Calculated properties

formula	space group	case	theory	result	expt.
La2W3O12	C2/c	-	DFT (r2SCAN)	lattice vibrational entropy at 50 K 42 J/(mol K); lattice vibrational entropy at 100 K 122 J/(mol K); lattice vibrational entropy at 200 K 269 J/(mol K); lattice vibrational entropy at 298 K 386 J/(mol K); lattice vibrational entropy at 600 K 634 J/(mol K); lattice vibrational entropy at 1000 K 838 J/(mol K)	standard entropy 343 J/(mol K)
HfFePtAl	F4̄3m, No. 216	(110) facet, film thickness 6.6 Å	PBEsol+DMFT	Sommerfeld constant 43.12 mJ/(mol K²)	-
Zr₂Ni₂Al	P4/mbm, No. 127	-	DFT (r2SCAN)	E_hull 12 meV per atom; cohesive energy 5.43 eV/atom; electronic DOS g(EF) 0.60 per eV per atom; Sommerfeld constant without mass enhancement 7.10 mJ/(mol K²); calculated density 6.69 g/cm³	-
NbCuGa₂	P4/mmm, No. 123	-	DFT (r2SCAN)	E_hull 14 meV per atom; cohesive energy 4.32 eV/atom; electronic DOS g(EF) 0.20 per eV per atom; Sommerfeld constant without mass enhancement 1.92 mJ/(mol K²); calculated density 8.38 g/cm³	-
BiF3	Pnma	-	DFT (r2SCAN)	heat capacity at constant volume (50 K) 24.0 J/(mol K); heat capacity at constant volume (100 K) 54.4 J/(mol K); heat capacity at constant volume (200 K) 81.6 J/(mol K); heat capacity at constant volume (298 K) 90.4 J/(mol K); heat capacity at constant volume (600 K) 97.2 J/(mol K); heat capacity at constant volume (1000 K) 98.8 J/(mol K)	BiF3 (phase not stated): heat capacity 86 J/(mol K)
Sc₃Ni₄Sn₂	P3̄m1, No. 164	-	DFT (r2SCAN)	E_hull 84 meV per atom; cohesive energy 4.65 eV/atom; electronic DOS g(EF) 0.65 per eV per atom; Sommerfeld constant without mass enhancement 13.77 mJ/(mol K²); calculated density 7.12 g/cm³; ΔHf (incl. SOC) -0.517 eV/atom	-
TiCo2Zn	Fm-3m	-	DFT (r2SCAN)	E_hull 0.0 meV per atom; cohesive energy 4.19 eV/atom; electronic DOS g(EF) 0.44 per eV per atom; Sommerfeld constant without mass enhancement 4.20 mJ/(mol K²); calculated density 7.86 g/cm³	-
Ba₂Pt₃AgGe₄	P4̄m2, No. 115	-	DFT (r2SCAN)	E_hull 60 meV per atom; cohesive energy 4.64 eV/atom; electronic DOS g(EF) 0.50 per eV per atom; Sommerfeld constant without mass enhancement 11.7 mJ/(mol K²); calculated density 9.83 g/cm³; ΔHf (incl. SOC) -0.674 eV/atom	-
NbTa4	I4/mmm	-	PBEsol+DMFT	Sommerfeld constant 17.055 mJ/(mol K²)	-
Ce₂Ru₃Ge₅	Ibam, No. 72	-	DFT (r2SCAN)	E_hull 0.0 meV per atom; cohesive energy 5.30 eV/atom; electronic DOS g(EF) 0.60 per eV per atom; Sommerfeld constant without mass enhancement 14.2 mJ/(mol K²); calculated density 8.64 g/cm³	-
CaScGa₂Al₂	P3̄m1, No. 164	-	DFT (r2SCAN)	E_hull 90 meV per atom; cohesive energy 3.64 eV/atom; electronic DOS g(EF) 0.49 per eV per atom; Sommerfeld constant without mass enhancement 7.02 mJ/(mol K²); calculated density 3.84 g/cm³	-
Al₂TiBr₈	Pnnm, No. 58	-	r²SCAN+U+rVV10	lattice vibrational entropy at 50 K 91 J/(mol K); lattice vibrational entropy at 100 K 200 J/(mol K); lattice vibrational entropy at 200 K 350 J/(mol K); lattice vibrational entropy at 298 K 449 J/(mol K); lattice vibrational entropy at 600 K 634 J/(mol K); lattice vibrational entropy at 1000 K 771 J/(mol K)	-
MnFe	P3̄m1, No. 164	(101̄0) facet, film thickness 6.3 Å	PBEsol+DMFT	Sommerfeld constant 13.450 mJ/(mol K²)	-
NbIr2Zn	I4/mmm	-	DFT (r2SCAN)	E_hull 0.0 meV per atom; cohesive energy 6.11 eV/atom; electronic DOS g(EF) 0.31 per eV per atom; Sommerfeld constant without mass enhancement 2.96 mJ/(mol K²); calculated density 15.17 g/cm³; ΔHf (incl. SOC) -0.557 eV/atom	-
Zr₂V₂PtSe₁₀	P3m1, No. 156	lattice fixed to that of Zr₂Sn₂PtSe₁₀	PBEsol+DMFT	Sommerfeld constant 134.77 mJ/(mol K²)	-
zinc blende gallium bismuthide (GaBi)	-	-	DFT-PBEsol	linear CTE α_avg (300 K) 6.021 ppm/°C; mode-averaged Grüneisen parameter at T = 300 K 0.600; heat capacity at 300 K under constant pressure 48.62 J/(mol K); 298.15 K entropy 91.94 J/(mol K)	-
GeAs₂ (germanium diarsenide)	Pa3̄, No. 205	-	DFT (r2SCAN)	lowest Γ-point phonon frequency excluding acoustic modes (imaginary reported as negative) 54.85 cm^-1; linear CTE α_avg (300 K) 14.94 ppm/°C; mode-averaged Grüneisen parameter at T = 300 K 1.576; heat capacity at 300 K under constant pressure 73.71 J/(mol K); 298.15 K entropy 110.70 J/(mol K)	-
Ca₂Rh₃Al₉	C2/c, No. 15	-	DFT (r2SCAN)	E_hull 12 meV per atom; cohesive energy 4.52 eV/atom; electronic DOS g(EF) 0.37 per eV per atom; Sommerfeld constant without mass enhancement 12.2 mJ/(mol K²); calculated density 4.44 g/cm³	-
YRu₄B₄	I4₁/acd, No. 142	-	DFT (r2SCAN)	E_hull 0.0 meV per atom; cohesive energy 6.54 eV/atom; electronic DOS g(EF) 0.77 per eV per atom; Sommerfeld constant without mass enhancement 16.29 mJ/(mol K²); calculated density 8.57 g/cm³	-
Hf₄NbC₄	I4/m, No. 87	-3% equibiaxial strain in (001)	PBEsol+DMFT	Sommerfeld constant 11.853 mJ/(mol K²)	-
Zr₆AgZn₅	Immm, No. 71	-	DFT (r2SCAN)	E_hull 40 meV per atom; cohesive energy 3.95 eV/atom; electronic DOS g(EF) 0.58 per eV per atom; Sommerfeld constant without mass enhancement 16.3 mJ/(mol K²); calculated density 7.27 g/cm³	-
Sc3RhGa3Ge2	P-62m	-	DFT (r2SCAN)	E_hull 0.0 meV per atom; cohesive energy 4.60 eV/atom; electronic DOS g(EF) 0.26 per eV per atom; Sommerfeld constant without mass enhancement 5.49 mJ/(mol K²); calculated density 6.35 g/cm³	-
CdZn₇Se₈	F4̄3m, No. 216	-	DFT (r2SCAN)	heat capacity at constant volume (50 K) 138 J/(mol K); heat capacity at constant volume (100 K) 270 J/(mol K); heat capacity at constant volume (200 K) 358 J/(mol K); heat capacity at constant volume (298 K) 379 J/(mol K); heat capacity at constant volume (600 K) 394 J/(mol K); heat capacity at constant volume (1000 K) 397 J/(mol K)	-
Tc3Ir	P63/mmc	-	DFT (r2SCAN)	E_hull 0.0 meV per atom; cohesive energy 6.72 eV/atom; electronic DOS g(EF) 0.94 per eV per atom; Sommerfeld constant without mass enhancement 8.88 mJ/(mol K²); calculated density 14.26 g/cm³; ΔHf (incl. SOC) -0.249 eV/atom	-